When Tb2Se3 (Pnma) is calculated with r2SCAN meta-GGA, the shortest Tb–Se bond length is 2.88 Å. We ran r2SCAN meta-GGA on rhombohedral BaPbF6 (#148) and found that its shortest Pb–F bond length is 2.08 Å and its shortest Ba–F bond length is 2.80 Å. When monoclinic V4CTe5 (#12) is calculated with r2SCAN+rVV10, the shortest V–C bond length is 1.94 Å and the shortest V–Te bond length is 2.64 Å. We ran r2SCAN meta-GGA on tetragonal Ca3YZn4 (#123) and found that its shortest Y–Zn bond length is 3.06 Å and its shortest Ca–Zn bond length is 3.14 Å. We ran r2SCAN meta-GGA on BaAu11Ge (C2/m) and found that its shortest Au–Ge bond length is 2.55 Å, its nearest-neighbour spacing d(Au–Au) is 2.78 Å and its shortest Ba–Au bond length is 3.45 Å. When orthorhombic Sr3Cu3Zn (#63) is calculated with r2SCAN meta-GGA, the shortest Cu–Zn bond length is 2.53 Å, the nearest-neighbour spacing d(Cu–Cu) is 2.58 Å and the shortest Sr–Cu bond length is 3.03 Å. When monoclinic C13H8CuN7S (#11) is calculated with r2SCAN+rVV10, the shortest C–H bond length is 1.08 Å, the shortest C–N bond length is 1.17 Å, the nearest-neighbour spacing d(N–N) is 1.31 Å, the nearest-neighbour spacing d(C–C) is 1.38 Å, the shortest C–S bond length is 1.64 Å and the shortest Cu–N bond length is 1.90 Å. We ran r2SCAN meta-GGA on tetragonal Ti3MoCo2 (#123) and found that its shortest Ti–Co bond length is 2.59 Å and its shortest Ti–Mo bond length is 2.67 Å.